Simulation summary

Q: What does r²SCAN give for trigonal BaPuAu2Sn2 [#164]?
A: The net moment is 0.00 μB/atom.

Task: estimate the r²SCAN result for tetragonal V3W5Cu2 [#99].
Answer: net moment 0.00 μB/atom

Q: What does vdW-DF give for tetragonal ScMnPt2 [#139]?
A: The net moment is 1.06 μB/atom.

Task: estimate the r²SCAN+rVV10 result for tetragonal Sr2CuO2I2 [#139].
Answer: net moment 0.00 μB/atom

Q: What does r²SCAN+rVV10 give for Bi2Te3-type indium(III) telluride?
A: The net moment is 0.00 μB/atom.

Q: What does GGA-PBEsol give for tetragonal Pd6NiBi [#123] (-1% strain applied along the [001] axis)?
A: The net moment is 0.15 μB/atom.

Task: estimate the r²SCAN result for HfTaP2 [P63/mmc].
Answer: net moment 0.00 μB/atom

Q: What does HSE give for monoclinic TiMnTe4 [#12]?
A: The net moment is 0.55 μB/atom.